Computed values

According to r²SCAN, CuRhY2 (space group #38) has a width of hyperbolic range of 0.00 eV and a mean interband ε2 from 800 to 2500 nm of 33.
At the r²SCAN level, Sc4MgZn3 (space group R-3m) shows a resistivity times mean free path along worst axis of 17.3 ×10⁻¹⁶ Ω m².